Simulation summary

| Compound | Symmetry | Functional | Remark | Result |
|---|---|---|---|---|
| HfTi2AlB | P4/mmm | MS-B86bl | - | cell volume (Z = 1) 83.37 Å³ |
| Ru2PdNi2Si10 | R3m | r²SCAN | - | unit cell volume (hexagonal axes) 643.8 Å³; number of formula units Z 3 |
| Tb2SnS5 | Pbam | r²SCAN | - | cell volume V 335.4 Å³; number of atoms in the cell 16; volume per atom 20.96 Å³ |
| TiRuSi2 | Pmn21 | r²SCAN | - | unit cell volume (Z = 2) 110.4 Å³ |
| SnPd2Te3Se3 | P3m1 | PBEsol | doubtful: it relaxed to a cell whose proportions differ from the given one's by over 8% | conventional cell volume (9 atoms) 208.3 Å³ |
| LiAgO2 | C2/m | MS-PBEl | - | unit cell volume (Z = 2) 89.54 Å³ |
| GePb2O6 | C2 | MACE-MPA-0 (machine-learned potential) | - | unit cell volume 248.5 Å³; number of formula units Z 2 |
| Fe16SnSi15O48 | P1 | r2SCAN+U | - | unit cell volume 874.4 Å³; number of formula units Z 1 |